Simulation summary

Mn5B2P in I4/mcm, #140 was studied in r2SCAN, where its density of states at the Fermi level equals 0.56 per eV per atom.
Within r2SCAN, TaMnPt2 intermetallic in P4/mmm, #123 is found to have a density of states at the Fermi level of 0.27 per eV per atom.